First-principles data

DFT (r2SCAN) gives Sc₄AgAl₃ (I4/mmm, No. 139) a net magnetisation per formula unit of 0.00 μB.
DFT (r2SCAN) predicts that Sc₆FeTe₂ (P6̄2m, No. 189) has a total spin moment of 2.17 μB per formula unit.
r2SCAN+rVV10 gives Rb₂SbBr₅ (Pnma, No. 62) a net magnetic moment of 0.00 μB per formula unit.
r2SCAN+rVV10 gives ReCl4 (Cmmm) a magnetic moment of 0.00 μB/formula unit.
r2SCAN+rVV10 gives Mg2HgCdTe4 (I-4) a net magnetic moment of 0.00 μB per formula unit.
PBEsol+SOC gives Gd₄P₃Sb (Cmmm, No. 65) (remark: another spin order may be lower) a total magnetic moment of 27.72 μB/formula unit.
DFT (r2SCAN) gives YSnAsP (P4/nmm, No. 129) a net magnetic moment of 0.00 μB/formula unit.
rev-vdW-DF2 predicts that Magnéli phase tetravanadium heptoxide has a net magnetic moment of 6.00 μB per formula unit.
r2SCAN+rVV10 gives Sr₅Mg₈Hg₄PbAs₁₂ (C2/m, No. 12) a net magnetic moment of 0.00 μB per formula unit.
HSE06+D3 gives lutetium oxyiodide (P4/nmm, No. 129) a net magnetic moment of 0.00 μB per formula unit.
DFT (r2SCAN) predicts that HfNb₂Re (Fm3̄m, No. 225) has a magnetic moment of 0.00 μB/formula unit.
DFT (r2SCAN) gives CaV₃O₈ (C2/m, No. 12) (remark: the magnetic order is undecided) a total spin moment of 1.00 μB/formula unit.
DFT (r2SCAN) gives AgAuS (Cmcm, No. 63) a net magnetic moment of 0.00 μB/formula unit.
DFT (r2SCAN) gives potassium gallium hydride (Pnma, No. 62) a total magnetic moment of 0.00 μB per formula unit.
DFT (r2SCAN) gives TaFeGe (Pnma, No. 62) a net magnetisation per formula unit of 0.00 μB.
DFT (r2SCAN) predicts that Li₂CaBeF₆ (Cmc2₁, No. 36) has a total spin moment per formula unit of 0.00 μB.
r2SCAN+rVV10 gives Mg₂Zn₂Te₃I₂ (I4̄m2, No. 119) a total magnetic moment of 0.00 μB/formula unit.
DFT (PBE) gives K2CoS2 (Ibam) a magnetic moment per formula unit of 0.00 μB.
DFT (LDA) gives Sr₂TiMnO₆ (P4/mmm, No. 123) (remark: not the ground state) a net moment of 2.99 μB/formula unit.
PW91 gives Fe₁₃Co₃ (P4/mmm, No. 123) a total magnetic moment per formula unit of 36.56 μB.
DFT (r2SCAN) predicts that Ti₃Mg₅ (Pmmm, No. 47) (remark: another spin order may be lower) has a net moment per formula unit of 3.36 μB.
AM05+U gives FrCrTe₂ (R3̄m, No. 166) (remark: another spin order may be lower) a total magnetic moment per formula unit of 3.0 μB.
DFT (r2SCAN) predicts that BaNbMo₂Te₃ (P2₁/m, No. 11) has a magnetic moment of 0.00 μB per formula unit.
DFT (r2SCAN) predicts that FeCoPt₂ (P4/mmm, No. 123) has a net magnetisation of 5.85 μB per formula unit.
DFT (PBEsol) predicts that La₂Cr₂O₃Se₂ (I4/mmm, No. 139) (remark: not the ground state) has a magnetic moment per formula unit of 6.83 μB.
r2SCAN+U gives Li₃FeO₄ (C2, No. 5) a total spin moment of 1.50 μB per formula unit.
r2SCAN+rVV10 predicts that CaLaAsTe (P4/mmm, No. 123) has a net magnetic moment of 0.00 μB/formula unit.
r2SCAN+rVV10 gives NiMnSe₂ (P4/mmm, No. 123) a total magnetic moment of 0.00 μB/formula unit.
SCAN+rVV10 gives CoIn₃Ni₄ (P4/mmm, No. 123) (remark: another spin order may be lower) a total magnetic moment of 2.57 μB/formula unit.
r2SCAN+U gives K₂NaMoF₆ (Fm3̄m, No. 225) (remark: the magnetic order is undecided) a total magnetic moment per formula unit of 3.0 μB.
r2SCAN+rVV10 predicts that AgFeCrS₃ (Cm, No. 8) has a total magnetic moment of 3.0 μB/formula unit.
HSEsol predicts that CdGa₂SiN₄ (Pmn2₁, No. 31) has a total magnetic moment per formula unit of 0.00 μB.